Na2Si2O5 (space group P21/c) / r2SCAN meta-GGA / calculated band gap: 5.21 eV
film of amorphous Ta0.9La0.1O1.46N0.63 on GaN / r2SCAN with hybrid band edges (remark: a learned potential made the glass; this method failed a lab check: barrier for electrons) / electron barrier: 0.659 eV
ScHf4Al (space group C2/m) / r2SCAN meta-GGA / resistivity times mean free path along worst axis: 27.4 ×10⁻¹⁶ Ω m²
vertical PtTeSe/WTeSe heterostructure of monolayers / r2SCAN+rVV10 / binding energy: 16.37 meV/Å² / spacing: 3.43 Å / interface dipole: 0.13 eV
Li2ScO2F (space group Pmmn), O vacancy defect (Vac_O) / r2SCAN, against HSE06's band edges / defect's deepest level, from the nearer band edge: 2.98 eV
SrRu2Sn2B (space group P4/mmm) / r2SCAN meta-GGA / quadrupole coupling size (B): 1.95 MHz / highest NQR line (B): 0.977 MHz
VMo6 (space group R-3m) / r2SCAN meta-GGA / nearest neighbours (Mo–Mo): 2.68 Å / nearest neighbours (V–Mo): 2.70 Å
In2TeS4 (space group I4/m) / r2SCAN and r2SCAN+rVV10 / electronic permittivity: 7.31 / ionic permittivity: 9.77 / refractive index: 2.70 / birefringence: 0.376 / reflectance below the gap: 0.212 / electronic polarisability: 28.9 Å³ per formula unit
zinc-blende ZnSe (space group F-43m) / r2SCAN+D3(BJ) / calculated widest gap near the Fermi level: 1.940 eV / calculated gap between filled and empty levels: 1.940 eV [experimental value: band gap 2.82 eV]
Hf4AuSb (space group C2/m) / r2SCAN meta-GGA / resistivity times mean free path along worst axis: 32.5 ×10⁻¹⁶ Ω m²
Ba2Ga3Al4Si (space group P-4m2) / r2SCAN meta-GGA / elastic constant (C11): 93.2 GPa / elastic constant (C12): 40.0 GPa / elastic constant (C13): 35.2 GPa / elastic constant (C33): 108 GPa / elastic constant (C44): 54.6 GPa / elastic constant (C66): 38.7 GPa
CuZn2AlS4 (space group I-42m) / HSE06 hybrid DFT / calculated least direct gap: 3.09 eV / calculated band gap with spin-orbit coupling: 3.08 eV